First-principles data

With r2SCAN, we obtain for cobalt monosilicide (CoSi) (Pnma) a magnetic moment per atom of 0.0 μB per atom. With Boltzmann equation in r2SCAN+rVV10, we obtain for PbHo2S4 (Pnma) (temperature: 300) a Tr(κL)/3 at room temperature from DFT (r2SCAN) and the Boltzmann transport equation of 0.65 W/m·K, a lattice thermal conductivity along the least conductive direction at room temperature (BTE, r2SCAN) of 0.42 W/m·K, a highest-to-lowest directional ratio of lattice thermal conductivity κl at room temperature obtained by solving the BTE with r2SCAN force constants of 2.60, a r2SCAN+vdW average phonon linewidth-to-frequency ratio at room temperature of 7.0 % and an off-diagonal share of the phonon thermal conductivity at room temperature (r2SCAN including dispersion interactions) of 32 %. Calculations on RbGdO2 (R-3m) with r2SCAN yield a magnetic moment per atom of 0.0 μB per atom. Calculations on TlCuSe (P4/nmm) with PBE yield a mass density of 7.94 g/cm3, a decomposition energy (negative if stable) of 30 meV atom⁻¹ and a cohesive energy (E_coh) of 2.95 eV per atom. Calculations on Ti3Tc2H2 (I4/mmm) with r2SCAN yield an enthalpy of formation of -0.5 eV per atom. With PBEsol, we obtain for BaGaGeH (P3m1) a V/N of 20 Å3/atom. Calculations on GaAlP2 (R3m) (on the lattice of GaAlAs2) with PBE yield a mean nearest-neighbor separation of 2.483 angstrom and a mean bond length between the P site and its 4 nearest neighbours of 2.486 angstrom. With HSE06@PBE, we obtain for sodium telluride (Na2Te) (Fm-3m) (uniaxial strain ∥ [110]: -0.8%) a theoretical lowest direct bandgap of 2.831 eV. With r2SCAN+rVV10, we obtain for Si3O5(OH)2 (C2) a mass density of 2.39 g/cm3, a decomposition energy (negative if stable) of 26 meV atom⁻¹ and a cohesive energy (E_coh) of 5.79 eV per atom. In experiments on Si3O5(OH)2 (silhydrite), the density is 2.141 g/cm³. With HSE06, we obtain for X1-holmium monosilicate a mass density of 7.38 g/cm3 and a decomposition energy (negative if stable) of 23 meV atom⁻¹. Calculations on ScNi2 (Fd-3m) with PBEsol yield a K0 of 158 GPa. With HSE06, we obtain for Mg3Zn3N4 (R32) a V/N of 11 Å3/atom.